Computed values

Within PET-OMat-S+D3(BJ) (machine-learned potential), tiemannite (HgSe) is found to have a cell volume (Z = 4) of 236.3 Å³. Within DFT (PBEsol), Zn2Na2CSe (space group No. 99) is found to have a unit cell volume (Z = 1) of 103.4 Å³ and a volume per atom of 17.24 Å³. Ru2MoHf3 (space group No. 123) was studied in DFT (r2SCAN), where its cell volume (6 atoms) equals 103.6 Å³. Mg7GeSe2S6 (space group No. 225) was studied in r2SCAN+rVV10, where its volume of the unit cell (Z = 4) equals 1187 Å³. Al2In2N3Sb (space group No. 8) was studied in SevenNet-l3i5 (machine-learned potential), where its unit-cell volume (16 atoms) equals 285.2 Å³ and its volume per atom equals 17.82 Å³. Within r2SCAN+rVV10, CsKHgSe2 (space group Pmc21) is found to have a cell volume of 352.8 Å³ and a number of formula units Z of 2. Hg4Ca3Ba3 (space group No. 38) was studied in MACE-MPA-0 (machine-learned potential), where its volume of the unit cell equals 739.5 Å³ and its number of formula units Z equals 2. Zn5HgSe3Te3 (space group P3m1) was studied in Stillinger-Weber (force field), where its unit cell volume (Z = 1) equals 316.3 Å³. Sn3Al2N4 (space group No. 164) was studied in r2SCAN+rVV10, where its cell volume V equals 127.9 Å³ and its number of formula units Z equals 1. Mg2CoTa2O8 (space group C2/c) was studied in PBE+U, where its unit cell volume (Z = 4) equals 593.8 Å³ and its volume per atom equals 11.42 Å³. HgF2 (space group No. 225) was studied in DFT-LDA, where its unit cell volume (12 atoms) equals 162.8 Å³ and its volume per atom equals 13.57 Å³. Within r2SCAN+rVV10, SnSbTe (space group No. 164) is found to have a unit cell volume of 194.6 Å³ and a number of atoms in the cell of 6.